DFT results

Task: estimate the WC result for a neutral Nb vacancy (site 4 of 5) in TaNb7P8 (space group Amm2) (32-atom cell).
Answer: calculated HOMO-LUMO gap 0.000 eV

Task: estimate the DD-RSH-CAM result for a Pb$_\text{Al}$ center in Ag$_{2}$AlBO$_{4}$ (space group I$\bar{4}$) (1-in-4 replacement).
Answer: calculated HOMO-LUMO gap 1.597 eV, total magnetic moment per cell 1 Bohr magnetons and largest single-site spin moment (m$_{max}$) 0.163 Bohr magnetons

Q: What does r²SCAN+SOC give for In4NP3 (space group Pmm2)?
A: The calculated HOMO-LUMO gap is 0.000 eV.

Task: estimate the vdW-DF2 result for a neutral Nb$_\text{i}$ center in Cs$_{5}$Nb$_{2}$S$_{4}$Br$_{9}$ (space group Immm) (supercell size: 40 atoms).
Answer: calculated HOMO-LUMO gap 0.372 eV